Calculated properties

## CaAuIn$_{2}$ [No. 63]
r²SCAN results
E$_{form}$: -0.6 eV/atom